DFT results

crystal  symmetry  case  method  result
Sc₂NbMoC₄  R3̄m, #166  -  DFT (r2SCAN)  calculated density 5.94 g/cc; decomposition energy ΔEd (compound minus competing phases) 12 meV/atom; crystal binding energy relative to isolated atoms 6.91 eV per atom; density of states at the Fermi level 0.31 per eV per atom
CaMn₂N₂  Immm, #71  start: r²SCAN  spin-polarised G0W0@r2SCAN  lowest empty d level relative to the conduction band minimum (G0W0 on top of r²SCAN) 0.00 eV
RbNaCdSe₂  I4̄m2, #119  temperature: 300  r2SCAN+rVV10  max. principal κL (300 K, BTE, r2SCAN) 1.24 W m⁻¹ K⁻¹; average lattice thermal conductivity κL at room temperature without isotope scattering (Boltzmann transport equation, r2SCAN) 1.05 W m⁻¹ K⁻¹; four-phonon scattering fraction for heat-carrying modes at room temperature from the Boltzmann transport equation with r2SCAN 25 %; Λ50 at room temperature (phonon BTE, r2SCAN) 12.8 nm
Sn2SiO4  Ima2  -  r2SCAN+rVV10  volume per atom 17.2 Å³ per atom